DFT results

DFT-PBEsol gives Mo4GaS8 (space group F-43m) a volume of the unit cell (Z = 4) of 902.9 Å³. DFT (r2SCAN) gives ZnP$_{4}$ (space group P2$_{1}$/c) a cell volume V (10 atoms) of 183.8 Å³. r2SCAN+rVV10 gives wurtzite-kesterite SnZnAg$_{2}$S$_{4}$ a unit cell volume (Z = 2) of 362.7 Å³ and a volume per atom of 22.67 Å³. OFR2 predicts that OsZrP (space group Pnma) has a volume of the conventional unit cell (Z = 4) of 183.0 Å³. DFT (r2SCAN) gives Hf9W4Fe (space group P63/mmc) a cell volume of 550.8 Å³ and a number of atoms in the cell of 28. PET-OMat-S (machine-learned potential) gives Zn$_{3}$Pd$_{2}$PtZr$_{3}$ (space group P$\bar{6}$2m) a volume of the unit cell of 158.9 Å³ and a number of formula units Z of 1. r2SCAN+rVV10 gives CdI2-type FeBr$_{2}$ (space group P$\bar{3}$m1) a unit cell volume (Z = 1) of 73.74 Å³ and a volume per atom of 24.58 Å³. DFT (LDA) gives ZnNaSb (space group P4/nmm) a unit cell volume (6 atoms) of 135.4 Å³ and a volume per atom of 22.56 Å³. HSEsol predicts that Ta$_{2}$BaO$_{6}$ (space group Pbam) has a unit-cell volume (18 atoms) of 243.0 Å³. DFT-PBEsol gives Cu$_{6}$Ca$_{6}$AsP$_{3}$Sb$_{2}$ (space group P$\bar{6}$) a unit cell volume of 332.1 Å³ and a number of formula units Z of 1. r2SCAN+U gives FeTl$_{3}$F$_{6}$ (space group Fm$\bar{3}$m) a volume of the unit cell (Z = 4) of 742.0 Å³ and a volume per atom of 18.55 Å³. DFT (r2SCAN) predicts that YSi (space group P2$_{1}$/m) has a cell volume (Z = 2) of 86.92 Å³ and a volume per atom of 21.73 Å³. DFT (r2SCAN) predicts that hcp Al (space group P6$_{3}$/mmc) has a unit cell volume (2 atoms) of 31.92 Å³. PET-OMat-S (machine-learned potential) predicts that Fe$_{2}$Nb (space group Fd$\bar{3}$m) has a volume of the unit cell (24 atoms) of 317.3 Å³. DFT-PBEsol predicts that FeMn (space group Pm$\bar{3}$m) has a cell volume of 21.30 Å³ and a number of formula units Z of 1. DFT-PBEsol predicts that Pt$_{5}$Co$_{2}$Fe (space group Cm) has a unit cell volume (32 atoms) of 437.0 Å³. hybrid DFT (HSE06) predicts that HfSeBr$_{2}$ (space group R3m) has a unit-cell volume (hexagonal axes) of 389.0 Å³ and a number of formula units Z of 3. DFT-PBEsol predicts that ZnSi2O5 (space group C2/c) has a volume of the conventional unit cell of 320.7 Å³, a number of atoms in the cell of 32 and a volume per atom of 10.02 Å³. DFT (r2SCAN) gives Cu$_{8}$Se$_{3}$S$_{3}$ (space group R$\bar{3}$m) a cell volume V (hexagonal axes) of 730.8 Å³ and a number of formula units Z of 3. PBEsol+D3(BJ) gives LaCsSSe (space group R3m) a cell volume V (hexagonal axes) of 382.7 Å³ and a number of formula units Z of 3. MACE-MPA-0 (machine-learned potential) predicts that ordered Ge$_{0.5}$Sn$_{0.25}$Si$_{0.25}$O$_{2}$ (space group P1) has a cell volume of 412.2 Å³ and a number of atoms in the cell of 24. DFT (r2SCAN) predicts that Al$_{2}$AgCuO$_{4}$ (space group I$\bar{4}$) has a unit cell volume of 188.8 Å³ and a number of atoms in the cell of 16. DFT (r2SCAN) predicts that Nb$_{2}$Sn$_{3}$ZnO$_{9}$ (space group Cm) has a unit-cell volume (30 atoms) of 431.7 Å³. DFT-PBEsol predicts that B19 MoIr (space group Pmma) has a unit-cell volume of 58.07 Å³ and a number of atoms in the cell of 4. DFT-PBEsol gives AuC6 (space group P6/mmm) a cell volume V (7 atoms) of 85.90 Å³. r2SCAN+D4 predicts that HBO$_{2}$ (space group Cmc2$_{1}$) has a unit cell volume of 100.3 Å³ and a number of atoms in the cell of 16. DFT (LDA) predicts that Pb2KLiCl6 (space group R3) has a unit cell volume (hexagonal axes) of 805.1 Å³ and a number of formula units Z of 3. r2SCAN+U gives InAlCrF6 (space group C2) a volume of the unit cell (18 atoms) of 288.4 Å³. r2SCAN+rVV10 gives PbKAsCl$_{6}$ (space group P312) a unit cell volume of 274.5 Å³, a number of formula units Z of 1 and a volume per atom of 30.50 Å³. DFT-PBEsol gives ReKF$_{6}$ (space group Fm$\bar{3}$m) a volume of the unit cell of 732.8 Å³ and a number of formula units Z of 4. hybrid DFT (HSE06) gives Ga$_{2}$SbSe (space group R$\bar{3}$m) a unit-cell volume (hexagonal axes, Z = 3) of 264.3 Å³. r2SCAN+rVV10 predicts that CuPtNi2Al2 (space group Amm2) has a volume of the conventional unit cell of 148.3 Å³, a number of atoms in the cell of 12 and a volume per atom of 12.36 Å³.